When B2Cr5Si [I4/mcm, #140] is calculated with r2SCAN, from the Fermi surface, the mean plasma frequency is 1.86 eV.
We ran HSE06+SOC on CaMoN3 [C2/m, #12] and found that its undoped Seebeck coefficient (best conducting, 900 K) is 170 μV/K, its undoped Seebeck coefficient (second, 900 K) is 167 μV/K and its undoped Seebeck coefficient (third, 900 K) is -675 μV/K.
When NaMoP2O7 [P21/c] is calculated with DFT-HSE06, the sizes of the largest moments within atomic spheres (Mo) is 1.72 μB.
When Ba3PtAl10O20 [C2/m] is calculated with DFT-HSE06, the calculated band gap is 4.63 eV.
We ran MACE-MPA-0 (machine-learned potential) on MgTe4V2 [C2/m, #12] and found that its lowest optical phonon at the zone centre (negative if imaginary) is 67.93 cm⁻¹.
When Ca2LiPd2 [Immm, #71] is calculated with DFT-r2SCAN, the density of states within about 0.2 eV of the Fermi level is 0.358 states/eV per atom, the Drude plasma energy (mean over directions) is 5.032 eV and the resistivity times mean free path, ρλ (mean over directions) is 15.34 10⁻¹⁶ Ω m².
When Co2Mn3O8 [Pmn2_1, #31] is calculated with r2SCAN+U and PBEsol+U, the electronic permittivity is 8.34, the ionic permittivity is 6.59, the refractive index is 2.89, the birefringence is 0.517, the reflectance below the gap is 0.236 and the electronic polarisability is 22.3 Å³ per formula unit.
When B4ErNi [I4/mmm, #139] is calculated with DFT-r2SCAN, the field gradient Vzz (Ni) is -3.44 ×10²¹ V/m², the field gradient's asymmetry (Ni) is 0.74, the quadrupole coupling size (Ni) is 13.5 MHz and the highest NQR line (Ni) is 7.34 MHz.